SnGeSb2S5 [R3m] was studied in r2SCAN+rVV10, where its volume of the unit cell (hexagonal axes, 27 atoms) equals 654.2 Å³ and its volume per atom equals 24.23 Å³.
Within r2SCAN, Ni5As [Cmmm] (remark: doubtful) is found to have a unit cell volume (12 atoms) of 131.7 Å³.
MnCu₄In [P6₃mc] was studied in r2SCAN, where its unit cell volume (Z = 2) equals 164.6 Å³.
Ag₂FeO₃ [C2/m] was studied in PBE+U, where its unit cell volume equals 325.2 Å³ and its number of atoms in the cell equals 24.
Nd3MnAlS7 [P63] was studied in r2SCAN, where its cell volume V equals 533.3 Å³ and its number of formula units Z equals 2.
Within r2SCAN+rVV10, BiBeCl5 [C2/m] is found to have a volume of the unit cell (28 atoms) of 770.0 Å³.
Within r2SCAN, Ti₂WCu₄Al [P2₁/m] is found to have a cell volume V of 221.3 Å³ and a number of formula units Z of 2.
Within PET-OMAD-S (machine-learned potential), Pt₅Cu₂Ga [Pbam] is found to have a volume of the unit cell of 223.6 Å³, a number of formula units Z of 2 and a volume per atom of 13.98 Å³.
Within r2SCAN+D3(BJ), W₃TaSe₃Te₅ [Pm] is found to have a unit cell volume of 289.8 Å³ and a number of atoms in the cell of 12.
Within LDA, WSSe [R3m] is found to have a cell volume (hexagonal axes) of 163.3 Å³ and a number of formula units Z of 3.
Within PBE, chalcopyrite AgAlS₂ is found to have a unit cell volume (16 atoms) of 346.6 Å³.
Within PBE+U, Sr₃CrNiO₆ [R3̄c] is found to have a unit cell volume (hexagonal axes) of 889.0 Å³ and a number of formula units Z of 6.
Zr10Co5Ir4CuSn2Bi8 [P-4] was studied in r2SCAN, where its unit cell volume equals 624.0 Å³ and its number of atoms in the cell equals 30.
LaMnAs₂ [P4/nmm] was studied in r2SCAN, where its conventional cell volume (Z = 2) equals 176.4 Å³.
Within PBEsol, CaSO₄ [Cmcm] is found to have a volume of the unit cell of 331.6 Å³, a number of atoms in the cell of 24 and a volume per atom of 13.82 Å³.
Within r2SCAN, BeCd₂HgTe₄ [I4̄2m] is found to have a cell volume (16 atoms) of 505.5 Å³.